Computed values

compound	space group	theory	result
ScAu2	I4/mmm	PBEsol+SOC	plasma energy (a) 4.7 eV; plasma energy (c) 3.7 eV
hexagonal V4GaC3	#194	r2SCAN meta-GGA	plasma energy 2.6 eV; root mean square Fermi speed 0.27 ×10⁶ m/s; states of both spins at Fermi level 0.38 per eV per atom; electron phonon coupling lambda 0.22; transport electron phonon coupling 0.24; phonon energy below which half of the transport coupling lies 34 meV
hexagonal Hf2GaC	#194	PBEsol+SOC	plasma energy 4.1 eV; root mean square Fermi speed 0.61 ×10⁶ m/s; states of both spins at Fermi level 0.27 per eV per atom; electron phonon coupling lambda 0.25; transport electron phonon coupling 0.28; phonon energy below which half of the transport coupling lies 16 meV
MoPt2-type WPt2	-	PBEsol+SOC	plasma energy 5.7 eV; root mean square Fermi speed 0.57 ×10⁶ m/s; states of both spins at Fermi level 0.58 per eV per atom; electron phonon coupling lambda 0.43; transport electron phonon coupling 0.49; phonon energy below which half of the transport coupling lies 16 meV
YCuIn	P-62m	r2SCAN meta-GGA	plasma energy 3.7 eV; root mean square Fermi speed 0.54 ×10⁶ m/s; states of both spins at Fermi level 0.38 per eV per atom; electron phonon coupling lambda 0.24; transport electron phonon coupling 0.30; phonon energy below which half of the transport coupling lies 12 meV
MAX-phase V2GaC	-	r2SCAN meta-GGA	plasma energy (a) 4.5 eV; plasma energy (c) 2.8 eV
cubic Cu7Ge	#225	r2SCAN meta-GGA	plasma energy 6.3 eV; root mean square Fermi speed 0.88 ×10⁶ m/s; states of both spins at Fermi level 0.23 per eV per atom; electron phonon coupling lambda 0.21; transport electron phonon coupling 0.22; phonon energy below which half of the transport coupling lies 17 meV
tetragonal BaPtSi3	#107	r2SCAN meta-GGA	plasma energy 4.7 eV; root mean square Fermi speed 0.71 ×10⁶ m/s; coupling weighted logarithmic mean phonon energy 21 meV; coupling weighted root mean square phonon energy 26 meV; lambda times mean square phonon energy 350 meV²; phonon energy below which half of lambda lies 24 meV
orthorhombic Ti2BN	#63	r2SCAN meta-GGA	plasma energy 3.8 eV; root mean square Fermi speed 0.39 ×10⁶ m/s; states of both spins at Fermi level 0.37 per eV per atom; electron phonon coupling lambda 0.37; transport electron phonon coupling 0.49; phonon energy below which half of the transport coupling lies 31 meV
Y3Ru	Pnma	r2SCAN meta-GGA	plasma energy 1.8 eV; root mean square Fermi speed 0.24 ×10⁶ m/s; states of both spins at Fermi level 0.61 per eV per atom; electron phonon coupling lambda 0.37; transport electron phonon coupling 0.38; phonon energy below which half of the transport coupling lies 11 meV
orthorhombic TiW	#38	r2SCAN meta-GGA	plasma energy (a) 4.1 eV; plasma energy (b) 5.1 eV; plasma energy (c) 4.3 eV
SrNi2Ge2	I4/mmm	r2SCAN meta-GGA	plasma energy 5.2 eV; root mean square Fermi speed 0.54 ×10⁶ m/s; states of both spins at Fermi level 0.62 per eV per atom; electron phonon coupling lambda 0.82; transport electron phonon coupling 0.96; phonon energy below which half of the transport coupling lies 6.6 meV
tetragonal Pt5SnP	#123	PBEsol+SOC	plasma energy (a) 3.6 eV; plasma energy (c) 4.3 eV
tetragonal Nb2Ni	#140	r2SCAN meta-GGA	plasma energy (a) 3.7 eV; plasma energy (c) 4.3 eV
orthorhombic HfTi3N4	#65	r2SCAN meta-GGA	plasma energy 7.0 eV; root mean square Fermi speed 0.68 ×10⁶ m/s; coupling weighted logarithmic mean phonon energy 29 meV; coupling weighted root mean square phonon energy 38 meV; lambda times mean square phonon energy 1200 meV²; phonon energy below which half of lambda lies 26 meV
orthorhombic CaNiSi2	#63	r2SCAN meta-GGA	plasma energy 5.0 eV; root mean square Fermi speed 0.65 ×10⁶ m/s; states of both spins at Fermi level 0.38 per eV per atom; electron phonon coupling lambda 0.42; transport electron phonon coupling 0.44; phonon energy below which half of the transport coupling lies 19 meV
tetragonal PrAgSb2	#129	r2SCAN meta-GGA	plasma energy 4.6 eV; root mean square Fermi speed 0.92 ×10⁶ m/s; coupling weighted logarithmic mean phonon energy 11 meV; coupling weighted root mean square phonon energy 13 meV; lambda times mean square phonon energy 52 meV²; phonon energy below which half of lambda lies 12 meV
GdZnSn2	P4/nmm	DFT (PBEsol)	plasma energy (carriers by spin, each) 3.1 eV; states at Fermi level (carriers by spin, each) 0.22 per eV per atom; electron phonon coupling lambda (carriers by spin, each) 0.51; transport electron phonon coupling (carriers by spin, each) 0.53
hexagonal YCuGe	#194	r2SCAN meta-GGA	plasma energy 2.6 eV; root mean square Fermi speed 0.37 ×10⁶ m/s; coupling weighted logarithmic mean phonon energy 12 meV; coupling weighted root mean square phonon energy 15 meV; lambda times mean square phonon energy 74 meV²; phonon energy below which half of lambda lies 12 meV
Tm2Cu2In	P4/mbm	r2SCAN meta-GGA	plasma energy 4.1 eV; root mean square Fermi speed 0.40 ×10⁶ m/s; coupling weighted logarithmic mean phonon energy 10 meV; coupling weighted root mean square phonon energy 12 meV; lambda times mean square phonon energy 84 meV²; phonon energy below which half of lambda lies 10 meV